DFT results

According to RPBE, alpha-quartz GeO2 (P3221) has a cell volume V (Z = 3) of 136.4 Å³.
At the DFT-r2SCAN level, CaBe2Ge2-type PrNi2As2 shows a cell volume V (Z = 2) of 166.8 Å³ and a volume per atom of 16.68 Å³.
At the DFT-PBE level, monoclinic ordered InP0.5As0.5 (Cm) shows a cell volume V of 447.9 Å³, a number of atoms in the cell of 16 and a volume per atom of 28.00 Å³.
According to DFT (LDA), tetragonal HfRu2B2 (I4/mmm) has a cell volume V of 116.2 Å³ and a number of formula units Z of 2.
At the DFT-r2SCAN level, SrCa3Ag6In2 (R3m) shows a cell volume V (hexagonal axes) of 844.3 Å³ and a number of formula units Z of 3.
According to DFT-r2SCAN, monoclinic MnCo3B4 (Pm) has a cell volume V (Z = 1) of 62.56 Å³.
At the DFT-PBEsol level, tetragonal LaYSb2B2N2 (P4mm) shows a cell volume V (8 atoms) of 141.4 Å³.
At the DFT-r2SCAN level, rhombohedral Ag2ZrTeO6 (R-3) shows a cell volume V (hexagonal axes) of 368.1 Å³ and a number of atoms in the cell of 30.